First-principles data

CaFe2O24P6Ti2 (#146) by r2SCAN+U => effective density of states in the valence band at 300 K 6.8e+20 cm⁻³, valence-band separation E_v1 − E_v2 within the VBM spin channel 0.00 eV, E_VBM − E_VBM(opposite spin) 0.12 eV
NdPd2Si4Th2 (#12) by r2SCAN => G 62 GPa, elastic modulus (E) 159 GPa
Ba2ClCo2F7 (#11) by HSE06 => calculated VBM–CBM gap 4.93 eV
HfNi2Ga/Ge (110) contact by r2SCAN => γ_int 0.44 J/m²
TaCoNi (Cmcm) by HISS => atomic volume 12.5 A^3/atom
AlNiPt4 (#65) by r2SCAN => Al NQCC (absolute value) 3.13 MHz, maximum aluminum nuclear quadrupole resonance (NQR) frequency 0.926 MHz
Hg2I6In2Th (#12) by r2SCAN+rVV10 => closest Th–I contact distance 3.06 Å, closest In–I contact distance 3.37 Å, closest Hg–I contact distance 3.67 Å
ordered Mg0.5Zn0.5Se (#122), substitutional Al on the Mg site (AlMg) by HSE06 => (+/0) level relative to the valence band maximum 3.02 eV, (+/0) level's depth below the conduction band minimum 0.04 eV
Sr3Ta5O15 (P4/mbm) by r2SCAN => calculated VBM–CBM gap 0.00 eV
LaNOV (#123) by WC => calculated VBM–CBM gap 0.00 eV
Ag4MnGe2S7 (Cc) by r2SCAN shifted to the HSE06 gap => calculated absorption onset relative to the band gap 0.09 eV, direct absorption onset at α = 10 μm⁻¹ 2.87 eV, direct absorption coefficient at 589 nm 0.00 per μm, ideal PCE at 0.5 μm absorber thickness (direct transitions only) 17.0 %
MgO6Sc2Sn (#146), under 4 GPa pressure by r2SCAN => ε(0) 13.2
AgCoF3 (R-3c), (11-20) surface, ending in 2 F over F, from the bulk band edges by HSE06 => CBM depth below vacuum 4.00 eV
Ca2O6ScV (#14) by r2SCAN => VB1–VB2 splitting 0.00 eV
MnO8S2 (#12), T = 300 K by r2SCAN+U+rVV10 => ω at 50% κ_ph accumulation (100 nm grains) 107 1/cm, ω at 90% κ_ph accumulation (100 nm grains) 352 1/cm
C16H19NO2 (#4) by r2SCAN+rVV10 => mean atoms-in-molecules (AIM) basin volume for C 9.4 Å3, mean atoms-in-molecules (AIM) basin volume for H 6.7 Å3, mean atoms-in-molecules (AIM) basin volume for O 16.3 Å3, mean atoms-in-molecules (AIM) basin volume for N 10.7 Å3
orthorhombic Ca2Si (Pnma) by r2SCAN (remark: without LO-TO splitting) => ω_max(Γ) 270 1/cm
As4BaCo6 (#139) by r2SCAN => mean atoms-in-molecules (AIM) basin volume for Ba 25.0 Å3, mean atoms-in-molecules (AIM) basin volume for Co 12.0 Å3, mean atoms-in-molecules (AIM) basin volume for As 18.5 Å3
O7Pr2Sc2Sr (#139) by r2SCAN (remark: has imaginary modes; without LO-TO splitting) => ω_max(Γ) 697 1/cm
GeNiO6Sb (#163) by r2SCAN+U => average electron effective mass 6.00 m0
B-O5Ta2 (#15), substitutional Fe on the Ta site (FeTa), Δμ at the growth limit of lowest defect ΔH_f by r2SCAN with HSE06 band edges => defect formation energy ΔH_D,q (q = +1, E_F = E_V) 1.84 eV, defect formation energy ΔH_D,q (q = 0, E_F = E_V) 2.75 eV, defect formation energy ΔH_D,q (q = -1, E_F = E_V) 4.37 eV, defect formation energy ΔH_D,q (q = -2, E_F = E_V) 5.99 eV, defect formation energy ΔH_D,q (q = -3, E_F = E_V) 9.81 eV
MgO20V8 (#6) by r2SCAN+rVV10 => atomic volume 12.2 A^3/atom
La2O7Si2 (#1), Si self-interstitial (Si_i) by r2SCAN with HSE06 band edges (remark: further charges may be stable) => (4+/2+) level relative to the valence band maximum 3.46 eV, (4+/2+) level's depth below the conduction band minimum 2.70 eV, (2+/+) level relative to the valence band maximum 4.55 eV, (2+/+) level's depth below the conduction band minimum 1.61 eV, (+/0) level relative to the valence band maximum 4.67 eV, (+/0) level's depth below the conduction band minimum 1.49 eV
InVTe2O8 (P21/c) by r2SCAN+rVV10 => number of electrons in occupied 5s states per In atom 0.5, In 5s-band center vs. VBM (occupied states) -5.26 eV, number of electrons in occupied 5p states per In atom 0.7, In 5p-band center vs. VBM (occupied states) -3.65 eV, number of electrons in occupied 3d states per V atom 2.9, V 3d-band center vs. VBM (occupied states) -3.17 eV
AsLiO6Si2 (#15) by r2SCAN => calculated E_g^dir 4.73 eV
1T-TiS2 (P-3m1) by r2SCAN+rVV10 => in-plane (ab) electron effective mass 0.53 m0, c-axis electron effective mass 1.3 m0; vs experiment: electron mass = 1.5 m_e (C6, single crystal, 9e+20 carriers per cm³, 298 K, n-type, Ti-rich)
Ba3Fe3O14Si2Ta (#150), T = 600 K by r2SCAN+U => cubic anharmonic force as a percentage of the harmonic force at classical thermal displacements 23, 100 × τ_4ph⁻¹/τ_total⁻¹ for heat-carrying modes 15, coherence contribution to lattice thermal conductivity in percent 45
Pr5Si3 (#140) by r2SCAN (remark: metallic, and in good metals electrons carry most of the heat) => B/G ratio 1.83, compressional wave velocity 4.12 km s⁻¹, transverse wave speed c_T 2.32 km s⁻¹, average elastic wave velocity v_m 2.58 km s⁻¹, Debye temperature T_D 255 K, minimum lattice thermal conductivity 0.54 W/(m K)
BaCrF5 (#19) by HSE06 => calculated E_g^dir 5.84 eV
GeMgS2 (#123) by r2SCAN+rVV10 => calculated VBM–CBM gap 0.00 eV
AgNbO7Se2(110) (#63), outermost layer O, subsurface a half layer of Ag, Se and 3 O, from the bulk band edges by HSE06 => CBM depth below vacuum 4.05 eV
LaO6SbZr (#149) by r2SCAN => formation energy from the elements -2.92 eV per atom